{"formula": "amorphous Si84C16 (mass density 2.512 g cm⁻³)", "xc": "r2SCAN+rVV10", "remark": "a learned potential made the glass", "Cahill-Pohl minimum thermal conductivity at 300 K [W/(m K)]": 1.2, "Cahill-Pohl minimum thermal conductivity at high temperature [W/(m K)]": 1.5, "longitudinal speed of sound [km/s]": 8.24, "transverse speed of sound [km/s]": 4.81}
{"formula": "Be2SnZn2S5", "sg": "Imm2", "xc": "PET-OMat-S+D3(BJ) (machine-learned potential)", "lowest optical phonon at the zone centre (negative if imaginary) [cm⁻¹]": 30.19}
{"formula": "MgGeTeO6", "sg": "P-31c", "case": "Al(Ge) defect", "xc": "HSE06", "remark": "further charges may be stable", "transition level above valence band (0/-1) [eV]": 1.08, "transition level below conduction band (0/-1) [eV]": 3.65}
{"formula": "Fm-3m Li2Te(111) on F-43m CdTe(111)B, fit 2", "xc": "r2SCAN+rVV10 with HSE06 band edges", "valence offset (film less substrate) [eV]": -0.665, "conduction offset (film less substrate) [eV]": 0.964}
{"formula": "Sr3FeSn2O9", "sg": "P-3m1", "xc": "r2SCAN+U", "sizes of spin moments (with spin-orbit coupling, Fe) [μB]": 3.58, "net spin moment (with spin-orbit coupling) [μB per formula unit]": 4.00}
{"formula": "MnNb2O6", "sg": "Pbcn", "xc": "r2SCAN+U", "magnetic moment [μB/atom]": 0.00}
{"formula": "FeThCl6", "sg": "C2/c", "xc": "r2SCAN+U+rVV10", "electrons per atom (filled shells, Fe 3d)": 6.2, "band centre from the valence band top (filled shells, Fe 3d) [eV]": -3.49, "electrons per atom (filled shells, Th 6d)": 2.0, "electrons per atom (filled shells, Th 5f)": 0.6, "band centre from the valence band top (filled shells, Th 5f) [eV]": -1.92, "electrons per atom (filled shells, Cl 3p)": 5.4}
{"formula": "BaHgSe2", "sg": "Pca21", "case": "neutral Hg vacancy, Hg-rich", "xc": "r2SCAN+rVV10", "formation energy [eV]": 1.82}
{"formula": "Cs2IBr7", "sg": "I4/mmm", "xc": "r2SCAN+rVV10", "electron mass (in the ab plane) [m_e]": 0.36}
{"formula": "BaAgAuSe2", "sg": "Cmme", "xc": "r2SCAN+rVV10", "mean Bader basin volume (Ag) [Å³]": 19.2, "mean Bader basin volume (Ba) [Å³]": 26.6, "mean Bader basin volume (Au) [Å³]": 23.5, "mean Bader basin volume (Se) [Å³]": 28.1}
{"formula": "ZrPd2Cd", "sg": "Fm-3m", "xc": "r²SCAN", "plasma frequency [eV]": 5.20, "rms Fermi velocity [×10⁵ m/s]": 5.43, "resistivity times mean free path [×10⁻¹⁶ Ω m²]": 10.2}
{"formula": "Ta3AlB4", "sg": "Pmmm", "xc": "r²SCAN", "colour CIELAB (L*)": 77, "colour CIELAB (a*)": 2, "colour CIELAB (b*)": -2, "colour CIELAB (C*)": 3}
{"formula": "Pnma TiSi(110) on P-421c Pd4S(001)", "xc": "r2SCAN+rVV10", "work of separation [J/m²]": 4.19, "shortest distance across [Å]": 2.25, "contact potential [eV]": -0.347}
{"formula": "C6H10N3O6PZn", "sg": "P-1", "case": "hole transport", "xc": "r2SCAN + spin-orbit coupling", "remark": "The holes are so heavy that they may hop rather than move in bands, which the calculation assumes", "highest power factor over relaxation time (300 K) [×10¹⁰ W/(m K² s)]": 2.3}
{"formula": "Tl3PrY2Se6", "sg": "C2/m", "xc": "r2SCAN+rVV10 shifted to the HSE06 gap", "remark": "4f levels left out", "calculated onset above band gap [eV]": 1.03, "onset of direct absorption at 10 per μm [eV]": 3.45, "direct absorption at 589 nm [per μm]": 0.00, "efficiency of an ideal solar cell 0.5 μm thick by direct absorption [%]": 4.8}
{"formula": "La4CuIn3", "sg": "Pmm2", "xc": "MACE-MPA-0 (machine-learned potential)", "bulk modulus [GPa]": 37}
{"formula": "Tb2AlGe3", "sg": "Pnma", "xc": "r²SCAN", "remark": "4f levels left out", "calculated band gap [eV]": 0.00}
{"formula": "Ba13Sn8Si6As22", "sg": "I-42m", "case": "Sn vacancy", "xc": "r2SCAN+rVV10 with HSE06 band edges", "transition level above valence band (+2/+1) [eV]": 0.20, "transition level below conduction band (+2/+1) [eV]": 0.98, "transition level above valence band (+1/0) [eV]": 0.26, "transition level below conduction band (+1/0) [eV]": 0.92, "transition level above valence band (0/-2) [eV]": 0.66, "transition level below conduction band (0/-2) [eV]": 0.51}
{"formula": "Fe5Co6Al", "sg": "Immm", "xc": "r²SCAN", "nearest neighbours (Fe–Co) [Å]": 2.44, "nearest neighbours (Co–Al) [Å]": 2.48}
{"formula": "C16H22N8O", "sg": "C2", "xc": "r2SCAN+rVV10 shifted to the HSE06 gap", "onset of direct absorption at 1 per μm [eV]": 4.16, "calculated onset above band gap [eV]": 0.08, "onset of direct absorption at 10 per μm [eV]": 4.24, "direct absorption at 589 nm [per μm]": 0.00, "efficiency of an ideal solar cell 0.5 μm thick by direct absorption [%]": 0.0}
{"formula": "SrLuAgS3", "sg": "Cmcm", "xc": "r2SCAN+D4", "hole mass (harmonic mean over directions) [m_e]": 0.616}
{"formula": "Ca2Pd2Ag", "sg": "C2/m", "case": "Cu substituting for Ag, 1 in 6", "xc": "r2SCAN+D3(BJ)", "density of states within about 0.4 eV of the Fermi level [states/eV per atom]": 0.326}
{"formula": "YFe2Ge2", "sg": "I4/mmm", "case": "As(Ge) defect, 25% As", "xc": "PBEsol", "density of states within about 0.4 eV of the Fermi level [states/eV per atom]": 0.915, "net spin moment of the cell [μB]": 0.000, "largest spin moment on one atom [μB]": 0.000, "spin polarisation near the Fermi level [%]": -3.57}
{"formula": "C3H9Cl3MnN2O2", "sg": "Pca21", "xc": "r2SCAN+U+rVV10", "mean Bader basin volume (N) [Å³]": 14.2, "mean Bader basin volume (H) [Å³]": 3.4, "mean Bader basin volume (Mn) [Å³]": 10.9, "mean Bader basin volume (C) [Å³]": 11.1, "mean Bader basin volume (O) [Å³]": 18.0, "mean Bader basin volume (Cl) [Å³]": 30.6}